Computed values

* Ga4Al3As7 (P1): DFT (PBEsol) unit-cell parameter a 5.687 Å, cell length b 6.964 Å, lattice parameter c 8.991 Å
* In3AlP2Sb2 (Amm2, #38), S replacing P, doped with 12.5% sulfur: DFT (r2SCAN) unit-cell parameter a 4.381 Å, cell length b 8.668 Å, lattice parameter c 12.20 Å, ⟨d⟩ from the doped site to its 4 NNs 2.647 Å, atomic volume change ΔΩ/Ω0 0.781 %
* ZrRu3N4 (Cmmm, #65): DFT (r2SCAN) unit-cell parameter a 5.719 Å, cell length b 8.752 Å, lattice parameter c 3.288 Å, mass per unit volume 9.089 g cm⁻³, mean NN distance 2.137 Å, shortest Ru–neighbor distance in the first coordination shell 2.083 Å
* YScFe2CGe2 (Cm, #8): DFT (r2SCAN) unit-cell parameter a 10.47 Å, cell length b 3.888 Å, lattice parameter c 6.649 Å, mass per unit volume 6.301 g cm⁻³, mean NN distance 2.133 Å, conventional-cell β 128.3 deg
* Ba4AsP (P4/mmm): DFT (r2SCAN) unit-cell parameter a 5.495 Å, lattice parameter c 7.750 Å, mass per unit volume 4.649 g cm⁻³, mean NN distance 3.344 Å